Calculated properties

tetragonal SbZnZr4 in P4/mcc, tetragonal / DFT-r2SCAN / g(EF) 0.84 per eV per atom
monoclinic AuMg6Zn5 in P2/m, monoclinic / DFT-r2SCAN / g(EF) 0.27 per eV per atom
tetragonal Au4InLa2Sn3 in P-4m2, tetragonal / DFT-r2SCAN / g(EF) 0.35 per eV per atom
Ba4Nb3VO12 in Im-3m / r²SCAN+U / g(EF) 0.15 per eV per atom